Calculated properties

hexagonal Sc3RuAl3Sn2 in P-62m | r2SCAN | real dielectric function ε_1(633 nm) 7.0 | imaginary dielectric function ε_2(633 nm) 16
rhombohedral InSiTe in R-3m, In/Si site exchange, charge: 0 | r2SCAN+rVV10 | formation energy of a pair of neighbouring anti-site defects 0.27 eV
orthorhombic CdHg3Te4 in Amm2, substitutional In on the Hg site (site 1 of 2), 1 of 12 replaced | PET-MAD-S 1.6 (machine-learned potential) | substitution energy -0.77 eV
LaScW2Fe2 in Pmna, 2 + 2 superlattice | v2-sregTM | computed electronic band gap 0.00 eV